compound  space group  case  theory  remark  result
Tm2O2Se  No. 164  -  r2SCAN  -  ⟨q_Bader⟩(Tm) 2.10 e; ⟨q_Bader⟩(O) -1.43 e; ⟨q_Bader⟩(Se) -1.35 e
Nb4B2SnAs  No. 187  (11-20) face, 8.3 Å film  SOGGA  -  E_vac − E_F 3.93 eV
Hg5MgSe4Te2  No. 156  -2% biaxial strain in the (0001) plane  PET-MAD-S 1.6 (machine-learned potential)  -  lowest zone-center optical phonon frequency (negative if imaginary) 15.89 cm^-1
Im-3m Na(110) on P63/mmc Nb2GaC(0001), fit 3  -  -  r2SCAN+rVV10  -  interfacial work of separation 1.40 J m-2; minimum interfacial distance 3.09 Å; CPD -1.87 eV
KYCrCl6  C2/c  -  HSE06  -  theoretical minimum direct band gap 3.34 eV
orthorhombic perovskite CaKF3  -  F vacancy, site 4c at 0.47 0.25 0.58  r2SCAN with HSE06 band edges  -  ZPL for capture of a valence-band hole (initial charge state 0) 6.85 eV; mean phonon energy ħω for hole capture at q = 0 37 meV; peak emission energy E_em for hole capture at charge 0 (if radiative) 5.17 eV
ZnAu2LaSi  No. 119  -  r2SCAN  -  La 5d electron count per atom (filled states) 2.3; centroid of the occupied La 5d PDOS (E_F = 0) -2.55 eV; La 4f electron count per atom (filled states) 0.2; centroid of the occupied La 4f PDOS (E_F = 0) -1.88 eV; Au 5d electron count per atom (filled states) 9.6; centroid of the occupied Au 5d PDOS (E_F = 0) -5.38 eV
RuPtSr2O6  No. 12  -  r2SCAN  -  compression modulus 131 GPa
SnNiFeMn  No. 216  -  r2SCAN  -  elastic constant C11 199 GPa; elastic constant C12 116 GPa; elastic constant C44 102 GPa
ZnAgMg2  No. 123  -  r2SCAN  -  principal EFG component V_zz at the Zn site 0.12 ×10²¹ V/m²; EFG asymmetry parameter η at the Zn site 0.00; unsigned quadrupole coupling constant (QCC) of Zn 0.344 MHz; highest Zn NQR frequency 0.103 MHz
Sn4PdPt  No. 123  neutral Pd interstitial, 24-atom cell  PBEsol  -  near-Fermi-level density of states (DOS, window half-width ≈ 0.4 eV) 0.423 states/eV per atom
zincite (ZnO)  -  Si replacing O, in the growth that favours it most  r2SCAN with HSE06 band edges  further charges may be stable  defect formation energy at the valence band maximum (q = +1) 3.80 eV; defect formation energy at the valence band maximum (q = 0) 6.29 eV